First-principles data

Formula	Symmetry	Theory	Remark	Magnetic moment per formula unit [μB]
YbBe2N2	Fddd	DFT (PBE)	-	0.00
Mn2NAs	P-6m2, hexagonal	r2SCAN meta-GGA	another spin order may be lower	3.99
BaCu9Ge4	I4/mcm, tetragonal	r2SCAN meta-GGA	-	0.00
Ce2ZnZrO6	Fm-3m, cubic	LDA+U	another spin order may be lower	2.0
NbFe10Co18Ni4Cu2Ga13	Pm, monoclinic	r2SCAN meta-GGA	the magnetic order is undecided	0.00
Er3GaO	Pm-3m	DFT (PBEsol)	another spin order may be lower	7.19
Hg2Mn2STe3	Pmmm, orthorhombic	optB88-vdW	another spin order may be lower	9.52
LiMg3Au4Ge4	P-43m, cubic	r2SCAN meta-GGA	-	0.00
CuPtS2	I4_1/amd, tetragonal	r2SCAN+rVV10	-	0.00
Ti6MnGe	C2/m	r2SCAN meta-GGA	-	0.00
wurtsalt ZnZrN2	P3m1	HSE06 hybrid DFT	-	0.00
Cs5CuSe3	P6_3/mmc, hexagonal	DFT (PBE)	-	0.00